Computed values

r²SCAN+rVV10 gives diindium selenide (In$_{2}$Se) [P6$_{3}$/mmc] a formation energy from the elements of -0.36 eV per atom.
DFT-PBEsol gives NaBeSb [P4/nmm] (remark: doubtful) a ⟨ε$_{∞}$⟩ of 10.36 and a directionally averaged long-wavelength refractive index of 3.219.